{"compound": "Ca₄Rh₃H₁₂(110) surface", "space_group": "#229", "system": "terminated by 2 H, with Ca₂RhH₂ beneath", "method": "r2SCAN meta-GGA", "E_vac − E_F [eV]": 3.25}